- MgZn5O6 (R3): PBE cell volume V (hexagonal axes, 36 atoms) 445.1 Å³
- HfMoCo2Si2 (Pmn21): r2SCAN+rVV10 unit cell volume (Z = 2) 157.3 Å³
- SrAl2ZrO6 (R32): PBE volume of the conventional unit cell (hexagonal axes) 315.8 Å³, number of atoms in the cell 30, volume per atom 10.53 Å³
- dicopper telluride (Imm2): SevenNet-l3i5 (machine-learned potential) cell volume V 129.7 Å³, number of formula units Z 2
- HfNbNi2 (R3m): r2SCAN unit cell volume (hexagonal axes, 156 atoms) 2284 Å³
- LaFe3Ni2Ga (P63/mmc): PBE unit cell volume 415.2 Å³, number of formula units Z 4
- CuCd3O4 (C2/m): r2SCAN+U volume of the unit cell 199.0 Å³, number of atoms in the cell 16
- Be3CrO6 (P31m): r2SCAN unit cell volume 94.30 Å³, number of atoms in the cell 10
- KMg2Au3 (Cmcm): r2SCAN volume of the unit cell 579.4 Å³, number of formula units Z 4
- Al3N2As (P3m1): PBE unit cell volume 83.37 Å³, number of atoms in the cell 6, volume per atom 13.90 Å³
- magnesite (magnesium carbonate): r2SCAN unit cell volume (hexagonal axes, 30 atoms) 278.4 Å³, volume per atom 9.280 Å³
- In2Ge (P-3): r2SCAN volume of the conventional unit cell (Z = 24) 1834 Å³, volume per atom 25.47 Å³
- KNa2Sb (Fm-3m): HSE06 unit cell volume (Z = 4) 461.2 Å³
- SrPbTeO6 (P312): r2SCAN volume of the unit cell 137.5 Å³, number of formula units Z 1
- Sr2Pd (I4/mcm): PBEsol unit cell volume (12 atoms) 383.3 Å³
- C4H8N12Se6 (P21/c): rVV10 volume of the conventional unit cell (60 atoms) 855.4 Å³, volume per atom 14.26 Å³